DFT results

trigonal Ru3Ag2Co7 (space group P3m1) by BEEF-vdW (remark: another spin order may be lower) => magnetic moment per formula unit 10.29 μB